DFT results

- ordered Na0.125Li0.875O (Imm2): HSE06 calculated band gap 5.37 eV
- Ni6Cu3Ga2Si (P-3m1), (0001)-oriented surface, slab: large: BEEF-vdW, on RPBE's structures ΔE_CH3* (BEEF-vdW) 0.82 eV